- KEuPdO3 (C2/m): r²SCAN conventional cell volume 365.3 Å³, number of formula units Z 4
- PtCu3 (Cmmm): r²SCAN cell volume V 100.8 Å³, number of atoms in the cell 8
- CdHg2S3 (P3m1): PBE unit cell volume 160.3 Å³, number of formula units Z 1
- 9R-BaRuO3 (R-3m): optB88-vdW volume of the conventional unit cell (hexagonal axes, Z = 9) 623.4 Å³, volume per atom 13.85 Å³
- CsPbClI2 (Pmmm): PET-OMat-S (machine-learned potential) cell volume (5 atoms) 228.7 Å³, volume per atom 45.75 Å³
- Ba(SCN)Cl (P2_1/m): HSEsol cell volume 226.4 Å³, number of formula units Z 2
- In5GaAsP2Sb3 (Pm): PBEsol volume of the conventional unit cell (12 atoms) 352.0 Å³, volume per atom 29.33 Å³
- GaScAlN3 (I4mm): PBE unit cell volume 120.7 Å³, number of formula units Z 2